Simulation summary

At the HSE06 level, PdTi2S6 (space group P-1) shows a computed least direct gap of 1.27 eV and a computed band gap with spin-orbit coupling of 1.10 eV. At the r2SCAN+rVV10 level, Au2Se3 (space group Fdd2) shows a volume of 28.2 Å³ per atom. At the r2SCAN with HSE06 band edges level, substitutional F on the O site in ABW-type RbAlSiO4 (site 4a at 0.01 0.41 0.52, in the growth that favours it most) shows a formation energy with Fermi level at valence band top (charge +1) of -2.84 eV, a formation energy with Fermi level at valence band top (charge 0) of 2.28 eV and a formation energy with Fermi level at valence band top (charge -1) of 7.49 eV. At the r²SCAN level, a Ba2Sr6Ca3(01-12) slab (space group R-3m) (outermost layer Ca, subsurface Sr) shows an outer atoms move out from slab middle (Ca) of -0.42 Å. At the r2SCAN+rVV10 shifted to the HSE06 gap level, K2NaNbSe4 (space group I-42m) shows a computed onset above band gap of 0.02 eV, an onset of direct absorption at 10 per μm of 2.72 eV, a direct absorption at 589 nm of 0.00 per μm and an efficiency of an ideal solar cell 0.5 μm thick by direct absorption of 16.0 %. According to r²SCAN, Ca2Rh4ZnSn3 (space group P-4m2) has a shear modulus of 24.5 GPa, a Young's modulus of 68.4 GPa, a Poisson ratio of 0.39, a density of 7.40 g/cm³, a hydrostatic bulk modulus of 105 GPa and a universal anisotropy index of 0.45. At the r2SCAN+U level, Bi2AlCrO6 (space group R3) shows a mean on site force constant (Bi) of 178 N/m, a mean on site force constant (Al) of 265 N/m, a mean on site force constant (Cr) of 359 N/m and a mean on site force constant (O) of 185 N/m. At the r2SCAN+rVV10 level, hafnium titanium tantalum oxide glass (Hf0.42Ti0.31Ta0.27O2.135) (remark: a learned potential made the glass; this method failed its lab check; its conductivities tend to be low) shows a Allen-Feldman thermal conductivity (100 K) of 0.388 W/(m K), a Allen-Feldman thermal conductivity (150 K) of 0.546 W/(m K), a Allen-Feldman thermal conductivity (200 K) of 0.670 W/(m K), a Allen-Feldman thermal conductivity (250 K) of 0.762 W/(m K), a Allen-Feldman thermal conductivity (400 K) of 0.918 W/(m K) and a Allen-Feldman thermal conductivity (500 K) of 0.969 W/(m K). At the PET-OMat-S (machine-learned potential) level, Sr2AuSb (space group P4/mmm) shows an energy of formation of -0.87 eV per atom. At the HSE06 level, MnGe2Te2F2 (space group P-4m2) shows a computed band gap of 0.67 eV. According to HSE06, Na2NpVO6 (space group C2/m) has a computed least direct gap of 2.73 eV. According to r2SCAN+rVV10, BaNdAgTe2Se (space group Cmcm) has an electron density of states mass of 0.56 m_e, an effective density of conduction states at 300 K of 1e+19 per cm³, a distance to the next conduction band of 0.31 eV, a hole mass of 0.53 m_e, a hole density of states mass of 0.64 m_e and an effective density of valence states at 300 K of 1.3e+19 per cm³. At the r²SCAN level, Cu2SnSeS2 (space group Cmc21) (at 300 K) shows a lattice thermal conductivity within one 100 nm grain (a) of 2.2 W/(m K), a lattice thermal conductivity within one 100 nm grain (b) of 2.1 W/(m K) and a lattice thermal conductivity within one 100 nm grain (c) of 2.4 W/(m K). At the r²SCAN level, La2FePtSi4 (space group Amm2) shows an electrons per atom (filled shells, Pt 5d) of 8.9, a band centre from the Fermi level (filled shells, Pt 5d) of -4.28 eV, an electrons per atom (filled shells, Si 3p) of 2.9 and a band centre from the Fermi level (filled shells, Si 3p) of -3.61 eV. At the PBEsol level, Au4CuIn (space group F-43m) (remark: without LO-TO splitting) shows a top optical phonon of 243 cm⁻¹. According to HSE06+SOC, ZnO/Cd0.0625Zn0.9375O on Mg0.3125Zn0.6875O(0001) has an electron barrier from the first layer into the second of -0.147 eV, a computed first layer's gap of 2.47 eV and a computed second layer's gap of 2.29 eV. At the r²SCAN level, Sr3Cu2 (space group R-3) (remark: metallic, and in good metals electrons carry most of the heat) shows a bulk over shear modulus of 1.94, a longitudinal sound speed of 3.08 km/s, a transverse sound speed of 1.70 km/s, a mean sound speed of 1.90 km/s, a Debye temperature of 175 K and a minimum lattice thermal conductivity of 0.35 W/(m K). According to r2SCAN+rVV10, Ag2Zn (space group P-3m1) (no spin) has an energy of formation of -0.01 eV per atom. According to r2SCAN+rVV10, Se-Ge-S glass (33 at.% Ge and 30 at.% S, balance Se) (remark: a learned potential made the glass) has a mean Born charge (Ge) of 2.43 e, a mean Born charge (S) of -1.38 e and a mean Born charge (Se) of -1.03 e. At the r²SCAN level, BaMgZn2Al (space group I-4m2) shows a quadrupole coupling size (Mg) of 2.51 MHz, a highest NQR line (Mg) of 0.754 MHz, a field gradient Vzz (Zn) of 3.09 ×10²¹ V/m², a field gradient's asymmetry (Zn) of 0.72, a quadrupole coupling size (Zn) of 9.10 MHz and a highest NQR line (Zn) of 2.52 MHz. At the r²SCAN level, Th2SbN2 (space group I4/mmm) (remark: metallic, and in good metals electrons carry most of the heat) shows a bulk over shear modulus of 2.06, a longitudinal sound speed of 3.76 km/s, a transverse sound speed of 2.04 km/s, a mean sound speed of 2.28 km/s, a Debye temperature of 239 K and a minimum lattice thermal conductivity of 0.54 W/(m K). At the r²SCAN level, LiSr2SiO4F (space group P21/m) shows an elastic constant (C11) of 149 GPa, an elastic constant (C12) of 43.3 GPa, an elastic constant (C13) of 65.5 GPa, an elastic constant (C22) of 181 GPa, an elastic constant (C23) of 36.5 GPa and an elastic constant (C33) of 202 GPa. At the r2SCAN+rVV10 with HSE06 band edges level, substitutional N on the Ge site in Ga4GeSb2Te (space group I-42m) shows a unpaired electrons (charge +1) of 0.00 and a unpaired electrons (charge 0) of 1. At the r²SCAN level, SrNpTaO6 (space group P-31c) shows a net moment of 0.22 μB per atom. According to r2SCAN with independent particles and HSE06's gap, where absorption reaches 1 per μm, Pb(C3H2O2N3)Br·H2O (space group Pna21) has a photon energy at which absorption reaches 1 per μm of 4.54 eV. According to HSE06, RbNaAl2Cl8 (space group R-3) has a computed band gap of 6.92 eV. At the r²SCAN level, Ra2Nb4O7 (space group I4/mmm) shows an energy of formation of -2.63 eV per atom. At the r2SCAN+rVV10 level, Hf3Pt2SSe9 (space group P3m1) (-1% uniaxial strain along [1-100]) shows a lowest optical phonon at the zone centre (negative if imaginary) of 12.46 cm⁻¹. At the r²SCAN level, VRhIr4 (space group Cmmm) shows a states at the Fermi level of 0.65 per eV per atom. At the r2SCAN+SOC level, p-type carriers in ZrSiTe (space group P4/nmm) (remark: The undoped crystal's own electrons and holes change the coefficient by 10 μV/K or more up to 10²¹ per cm³ at 300 K, up to 10²¹ at 600 K and up to 10²¹ at 900 K, and the second set's often at heavier doping and lower temperature too. Those values, of which some even have their sign reversed, hang on the overlap, and on giving electrons and holes the same relaxation time. r2SCAN can close a real gap. HSE06 gives these bands no gap) shows a Seebeck coefficient at 600 K (doping 1e+20 per cm³) of -9 μV/K. At the r2SCAN+U level, NiCoGeO4 (space group Imma) (at 600 K) shows a median free path (heat carriers) of 52 nm, a median speed (heat carriers) of 3.7 km/s and a median lifetime (heat carriers) of 12 ps. At the PBEsol level, WSnO4 (space group Pnna) (+2.4% shear strain between [010] and [001]) shows a mean electron mass of 1.64 electron masses.